Calculated properties

compound, symmetry, theory, remark, result
Fe2CoSn, F-43m, r2SCAN meta-GGA, -, N_3d(EF) of Fe in states/(eV·Fe atom) 0.94; N_3d(EF) of Co in states/(eV·Co atom) 1.24; N_5s(EF) of Sn in states/(eV·Sn atom) 0.032; N_5p(EF) of Sn in states/(eV·Sn atom) 0.25
P42/mnm IrO2(110) on P4/nmm Ba2OTe(001), -, r²SCAN+rVV10 with HSE06 band edges, this method failed a lab check: a barrier's change between two metals on one substrate, φBn 1.54 eV; φBp 0.88 eV